Calculated properties

Formula, Symmetry, Method, Remark, Result
"Ge–Sb–Te–S glass (16 at.% Ge, 19 at.% Sb, 22 at.% Te and 43 at.% S)", -, r²SCAN+rVV10, a learned potential made the glass, harmonic heat capacity (100 K) 0.208 J/(g K); harmonic heat capacity (150 K) 0.253 J/(g K); harmonic heat capacity (200 K) 0.278 J/(g K); harmonic heat capacity (250 K) 0.292 J/(g K); harmonic heat capacity (300 K) 0.302 J/(g K); harmonic heat capacity (400 K) 0.311 J/(g K)
CuGaRhO₄, Imma, DFT-HSE06, -, theoretical least direct gap 1.71 eV
Fr₂AgCuF₆, I4/mmm, DFT-r2SCAN, -, hole mass (in the ab plane) 1.5 m_e; hole mass (along c) 0.85 m_e
ScSbTe₃, Pnma, "strained cells' levels (r²SCAN, without spin-orbit coupling)", -, holes' deformation potential 1.1 eV